SrO₂ (space group I4/mmm) | r2SCAN meta-GGA | unit cell volume: 83.58 Å³ | number of formula units Z: 2
pyrargyrite (Ag₃SbS₃) | DFT (PBEsol) | volume of the unit cell (hexagonal axes, 42 atoms): 895.2 Å³
ReB2-type WB₂ | r2SCAN meta-GGA | unit cell volume: 57.18 Å³ | number of formula units Z: 2 | volume per atom: 9.530 Å³
Fe₃Cu₂ (space group P3̄m1) | DFT (PBEsol) | cell volume (Z = 1): 63.59 Å³ | volume per atom: 12.72 Å³
ZnCdHg₂S₃Se (space group Pm) | Stillinger-Weber (force field) | cell volume: 195.2 Å³ | number of formula units Z: 1
B₄Al₃NP₆ (space group R3m) | DFT (PBEsol) | cell volume V (hexagonal axes, 42 atoms): 574.5 Å³ | volume per atom: 13.68 Å³
scheelite-type RbReO₄ | r²SCAN+rVV10 | conventional cell volume: 433.4 Å³ | number of formula units Z: 4 | volume per atom: 18.06 Å³
cubic MoC | DFT (PBE) | unit cell volume: 83.41 Å³ | number of formula units Z: 4